First-principles data

* CuLi₂N (P3m1): DFT-PBE cell volume V 90.51 Å³, number of atoms in the cell 8